First-principles data

Task: estimate the PET-OMat-S (machine-learned potential) result for TiTaNbC3 (space group I4mm).
Answer: shear modulus (Hill average) 178.1 GPa, Young's modulus (Hill average) 441.2 GPa, elastic constant C11 514.6 GPa, elastic constant C12 203.6 GPa, elastic constant C13 130.1 GPa and elastic constant C33 575.3 GPa

Q: What does DFT (PBEsol) give for B2NP (space group P-4m2) (+3% uniaxial strain along [001])?
A: The shear modulus (Hill average) is 207.4 GPa, the Young's modulus (Hill average) is 470.9 GPa, the elastic constant C11 is 508.6 GPa, the elastic constant C12 is 31.67 GPa and the elastic constant C13 is 89.97 GPa.

Q: What does DFT (PBEsol) give for Mg3As2 (space group C2/m)?
A: The shear modulus (Hill average) is 25.81 GPa, the Young's modulus (Hill average) is 67.23 GPa, the highest zone-centre vibration of the computed cell is 343.6 cm⁻¹, the Poisson's ratio (Hill average) is 0.302, the longitudinal speed of sound in a polycrystal is 5.089 km/s and the transverse speed of sound in a polycrystal is 2.708 km/s.

Task: estimate the PET-OMAD-S (machine-learned potential) result for GaF3 (space group R-3c).
Answer: shear modulus (Hill average) 44.10 GPa, Young's modulus (Hill average) 93.80 GPa, elastic constant C11 81.93 GPa, elastic constant C12 -20.96 GPa, elastic constant C13 30.98 GPa and elastic constant C33 124.5 GPa